DFT results

compound; symmetry; system; method; remark; result
Sr9Cu2Zn4O14; C2/m; Sr vacancy, site 4i at 0.19 0 0.07, in the growth that favours it most; r2SCAN with HSE06 band edges; further charges may be stable; "formation energy (charge -1, Fermi level at VBM) 4.12 eV; formation energy (charge -2, Fermi level at VBM) 5.54 eV"
ordered ZnSn0.5Si0.5P2; I-4; antisite Zn on the Sn sublattice, in the growth that favours it most; r2SCAN with HSE06 band edges; further charges may be stable; "formation energy (charge 0, Fermi level at VBM) 1.80 eV; formation energy (charge -1, Fermi level at VBM) 1.96 eV; formation energy (charge -2, Fermi level at VBM) 2.48 eV"
barium tetrafluoroborate; C2/m; B vacancy, in the growth that favours it most; r2SCAN with HSE06 band edges; -; "formation energy (charge +1, Fermi level at VBM) 1.58 eV; formation energy (charge 0, Fermi level at VBM) 4.13 eV; formation energy (charge -1, Fermi level at VBM) 7.37 eV; formation energy (charge -2, Fermi level at VBM) 11.64 eV; formation energy (charge -3, Fermi level at VBM) 17.50 eV"
Mg3ZnTe4; P-43m; F on Te's site, in the growth that favours it most; r2SCAN+rVV10 with HSE06 band edges; -; "formation energy (charge +1, Fermi level at VBM) 0.35 eV; formation energy (charge 0, Fermi level at VBM) 2.62 eV; formation energy (charge -1, Fermi level at VBM) 4.27 eV"
Y3InO6; R-3; native In interstitial, in the growth that favours it most; r2SCAN with HSE06 band edges; -; "formation energy (charge +3, Fermi level at VBM) -4.95 eV; formation energy (charge +2, Fermi level at VBM) -1.37 eV; formation energy (charge +1, Fermi level at VBM) 1.67 eV; formation energy (charge 0, Fermi level at VBM) 5.39 eV; formation energy (charge -1, Fermi level at VBM) 8.85 eV; formation energy (charge -2, Fermi level at VBM) 13.04 eV"
BaCu6Ge2S8; Pbcm; S vacancy, site 4d at 0.42 0.77 0.25, in the growth that favours it most; r2SCAN with HSE06 band edges; further charges may be stable; "formation energy (charge 0, Fermi level at VBM) 0.89 eV; formation energy (charge -1, Fermi level at VBM) 2.86 eV; formation energy (charge -2, Fermi level at VBM) 4.56 eV"
silver cobalt oxide; P63/mmc; N-for-O substitution, site 4f at 1/3 2/3 0.16, in the growth that favours it most; r2SCAN with HSE06 band edges; -; formation energy (charge -1, Fermi level at VBM) 4.64 eV
2H-tungsten diselenide; P63/mmc; Ru-for-W substitution, in the growth that favours it most; r2SCAN+rVV10 with HSE06 band edges; -; "formation energy (charge +2, Fermi level at VBM) 1.14 eV; formation energy (charge +1, Fermi level at VBM) 1.24 eV; formation energy (charge 0, Fermi level at VBM) 1.81 eV; formation energy (charge -1, Fermi level at VBM) 3.13 eV"
CsSi(P2O7)F; P21; As-for-Si substitution, in the growth that favours it most; r2SCAN with HSE06 band edges; further charges may be stable; "formation energy (charge +1, Fermi level at VBM) -2.28 eV; formation energy (charge 0, Fermi level at VBM) 0.85 eV; formation energy (charge -1, Fermi level at VBM) 4.31 eV"
Au2(SeO3)2(SeO4); Cmc21; Cd-for-Au substitution, in equilibrium with the phases into which the crystal would decompose; r2SCAN+rVV10 with HSE06 band edges; further charges may be stable; "formation energy (charge 0, Fermi level at VBM) 2.04 eV; formation energy (charge -1, Fermi level at VBM) 3.25 eV"
enstatite (magnesium metasilicate); -; F-for-O substitution, site 8c at 0.19 0.57 0.98, in the growth that favours it most; r2SCAN with HSE06 band edges; -; "formation energy (charge +1, Fermi level at VBM) -2.85 eV; formation energy (charge 0, Fermi level at VBM) 2.92 eV; formation energy (charge -1, Fermi level at VBM) 8.39 eV"
InSb2S4Cl; C2/m; Ho-for-Sb substitution, site 4i at 0.2 0 0.1, in the growth that favours it most; r2SCAN+rVV10 with HSE06 band edges; further charges may be stable; "formation energy (charge +1, Fermi level at VBM) 0.88 eV; formation energy (charge 0, Fermi level at VBM) 0.85 eV"
SrZr6O2F22; P63mc; O vacancy, site 2b at 1/3 2/3 0.35, in the growth that favours it most; r2SCAN with HSE06 band edges; "further charges may be stable; The perfect crystal gains by a distortion that a defect or a carrier set off in another calculation, so it is probably unstable at 0 K, and these numbers are for the undistorted form"; "formation energy (charge +2, Fermi level at VBM) -10.43 eV; formation energy (charge +1, Fermi level at VBM) -4.68 eV; formation energy (charge 0, Fermi level at VBM) 0.74 eV"
HgCd2Se3; Cc; Hg vacancy, in the growth that favours it most; r2SCAN+rVV10 with HSE06 band edges; further charges may be stable; "formation energy (charge +2, Fermi level at VBM) 1.46 eV; formation energy (charge 0, Fermi level at VBM) 2.01 eV; formation energy (charge -2, Fermi level at VBM) 2.76 eV"
CaMgGe; Pnma; As-for-Ge substitution, in the growth that favours it most; r2SCAN with HSE06 band edges; further charges may be stable; "formation energy (charge +1, Fermi level at VBM) 0.15 eV; formation energy (charge 0, Fermi level at VBM) 0.43 eV"
Y2TeSe2; Immm; Se vacancy, in the growth that favours it most; r2SCAN+rVV10 with HSE06 band edges; further charges may be stable; "formation energy (charge +2, Fermi level at VBM) -0.71 eV; formation energy (charge +1, Fermi level at VBM) 0.53 eV; formation energy (charge 0, Fermi level at VBM) 2.36 eV"